## SnGeSi (P3m1)
SevenNet-l3i5 (machine-learned potential) results
unit cell volume (6 atoms): 156.0 Å³

## tetragonal AuNaC₂ (P4/mmm, No. 123)
PBEsol results
unit cell volume: 71.64 Å³
number of formula units Z: 1

## AgScS2 (P-4m2)
r2SCAN results
unit cell volume: 96.43 Å³
number of formula units Z: 1

## CuTl2As (Cmcm)
r2SCAN results
unit cell volume (16 atoms): 412.6 Å³
volume per atom: 25.79 Å³

## rhombohedral IrCsSe₂ (R-3m, No. 166)
r2SCAN results
unit cell volume (hexagonal axes, Z = 3): 306.1 Å³

## tetragonal Ni₂YSi₂ (P4/nmm, No. 129)
PBEsol results
unit cell volume: 144.3 Å³
number of atoms in the cell: 10

## tetragonal Al₂NiRu₂ (I4mm, No. 107)
PBEsol results
unit cell volume: 127.0 Å³
number of formula units Z: 2
volume per atom: 12.70 Å³

## monoclinic Ge₂HfSi₃N₈ (Pm, No. 6)
PBEsol results
unit cell volume: 168.9 Å³
number of formula units Z: 1
volume per atom: 12.07 Å³

## hexagonal WSi₂ (P6/mmm, No. 191)
LDA results
unit cell volume: 40.52 Å³
number of formula units Z: 1

## orthorhombic AuLaO₃ (Ama2, No. 40)
MACE-MPA-0 (machine-learned potential) results
unit cell volume (Z = 4): 311.2 Å³

## orthorhombic MoW₃Si₈ (Cmmm, No. 65)
r2SCAN results
unit cell volume (24 atoms): 322.1 Å³
volume per atom: 13.42 Å³

## monoclinic AgAs₂ (P2₁/c, No. 14)
r2SCAN+D3(BJ) results
unit cell volume (Z = 4): 267.9 Å³

## B1 ZnO
RPBE results
unit cell volume (8 atoms): 83.45 Å³
volume per atom: 10.43 Å³

## rhombohedral Nb₄N₃ (R-3m, No. 166)
r2SCAN results
unit cell volume (hexagonal axes, Z = 3): 251.8 Å³

## TiSiO4 (P-421m)
rigid-ion Morse (force field) results
unit cell volume: 112.6 Å³
number of atoms in the cell: 12

## trigonal AlGaIn₂P₄ (P3m1, No. 156)
PET-OMAD-S (machine-learned potential) results
unit cell volume: 182.4 Å³
number of atoms in the cell: 8